Computed values

Calculations on Nd vacancy in Nd(SO4)(OH) (P21/c) (in the growth that favours it most) with r2SCAN with HSE06 band edges yield a defect formation enthalpy with the Fermi energy at midgap of 1.36 eV. Calculations on Mg on the Al site in CuHg$_{2}$AlTe$_{4}$ (Pmn2$_{1}$) (at the chemical potential limit most favorable to the defect) with r2SCAN+rVV10 with HSE06 band edges yield a defect formation enthalpy with the Fermi energy at midgap of 0.15 eV. With r2SCAN with HSE06 band edges, we obtain for a vacancy on the Ba sublattice in Ba$_{3}$Sr$_{4}$O$_{7}$ (Immm) (4i site at (0, 0, 0.15), under the growth conditions most favorable for the defect) (remark: further charges may be stable) a defect formation enthalpy with the Fermi energy at midgap of 0.28 eV. With r2SCAN with HSE06 band edges, we obtain for In on Cu's site in Cu2In2TeS3 (C2) (in the growth that favours it most) (remark: further charges may be stable) a defect formation enthalpy with the Fermi energy at midgap of 0.59 eV. Calculations on Mg on Sc's site in YScSe3 (C2/m) (site 2d at 0 0.5 0.5, in the growth that favours it most) with r2SCAN+rVV10 with HSE06 band edges yield a defect formation enthalpy with the Fermi energy at midgap of 0.21 eV. With r2SCAN+rVV10 with HSE06 band edges, we obtain for a vacancy on the Ba sublattice in BaPdTe (I4$_{1}$md) (at the chemical potential limit most favorable to the defect) (remark: further charges may be stable) a defect formation enthalpy with the Fermi energy at midgap of 1.09 eV. Calculations on N on Se's site in Ag2BeSnSe4 (I-4) (in the growth that favours it most) with r2SCAN+rVV10 with HSE06 band edges yield a defect formation enthalpy with the Fermi energy at midgap of 2.78 eV. Calculations on vanadium on the Sn site in Cu$_{2}$BeSnSe$_{4}$ (I$\bar{4}$) (at the chemical potential limit most favorable to the defect) with r2SCAN with HSE06 band edges yield a defect formation enthalpy with the Fermi energy at midgap of 1.15 eV.